Computed values

L12 NiAu3 / PBEsol+DMFT / Sommerfeld parameter γ: 11.644 mJ/(mol K²)
Y2Pt4Ga3Ge (space group P-4m2) / r²SCAN / hull distance: 18 meV atom⁻¹ / energy of cohesion: 5.36 eV atom⁻¹ / total DOS at the Fermi energy: 0.29 per eV per atom / bare electronic specific heat coefficient γ: 6.8 mJ/(mol K²) / crystal density: 11.29 g/cm³ / DFT+SOC formation energy: -1.004 eV atom⁻¹
Ca5Mg3 (space group I4/mcm) / r²SCAN / hull distance: 54 meV atom⁻¹ / energy of cohesion: 1.96 eV atom⁻¹ / total DOS at the Fermi energy: 0.90 per eV per atom / bare electronic specific heat coefficient γ: 17.04 mJ/(mol K²) / crystal density: 1.60 g/cm³
Y12Rh6In (space group Im-3) / r²SCAN / hull distance: 69 meV atom⁻¹ / energy of cohesion: 5.08 eV atom⁻¹ / total DOS at the Fermi energy: 0.67 per eV per atom / bare electronic specific heat coefficient γ: 30.0 mJ/(mol K²) / crystal density: 6.16 g/cm³